Calculated properties

At the r2SCAN+D3(BJ) level, Ga₂InSc₃N₆ in R3, no. 146 shows a volume of the unit cell (hexagonal axes) of 479.8 Å³, a number of formula units Z of 3 and a volume per atom of 13.33 Å³.
At the r2SCAN+rVV10 level, Cu2SiSe3 in Cc shows a cell volume V (24 atoms) of 489.6 Å³.
At the GGA-PBEsol level, Sn5Si2Ge3 in R3m shows a volume of the unit cell (hexagonal axes, 30 atoms) of 839.8 Å³.
At the MACE-MPA-0 (machine-learned potential) level, HfCuP₂ in P4/nmm, no. 129 shows a unit cell volume of 120.7 Å³ and a number of formula units Z of 2.